Crystal, Symmetry, Case, measured, Theory, Remark, top zone-centre optical mode [cm⁻¹]
CaMnF6, R-3, "+1.5% biaxial strain in the (0001) plane, other dimensions held", -, HSE06, without LO-TO splitting, 655
AlAgSeS, P3m1, -, -, PBEsol, without LO-TO splitting, 440
gadolinium disilicate (Gd2Si2O7), C2/m, -, -, SevenNet-l3i5+D3(BJ) (machine-learned potential), without LO-TO splitting, 1050
SrMg2P2, P-3m1, -, -, r2SCAN, without LO-TO splitting, 312
Mg2Cd4ZnTe7, R3m, -, -, r2SCAN, without LO-TO splitting, 278
MgGaPd2, Fm-3m, -, -, BEEF-vdW, without LO-TO splitting, 262
NbNi8, I4/mmm, -, -, r2SCAN, without LO-TO splitting, 280
K2TlInI4, P2/m, -, -, MACE-MPA-0 (machine-learned potential), without LO-TO splitting, 106
Zn3S2Se, P63mc, -, -, PBEsol, without LO-TO splitting, 336
HgSb2Te2Cl2, C2/m, -, -, r2SCAN, without LO-TO splitting, 175
CuMoO4, P-1, -, -, r2SCAN, without LO-TO splitting, 926
NiCoO2, R-3m, +2.4% biaxial strain in the (0001) plane, -, PBEsol, without LO-TO splitting, 724
HfV3S3Se5, P3m1, at the lattice parameters of HfSn3S3Se5, -, rVV10, without LO-TO splitting, 273
CsCl-type thallous iodide, -, -, zone-centre TO phonon 52 cm⁻¹ (CsCl type), RPBE, "negative for an imaginary frequency, so the structure is unstable in this method; without LO-TO splitting", -25
Ba2O5I, C2, at the lattice parameters of Sr2O5I, -, r2SCAN, without LO-TO splitting, 713
Mn2SeTe, P3m1, -, -, MACE-MPA-0 (machine-learned potential), not the ground state; without LO-TO splitting, 199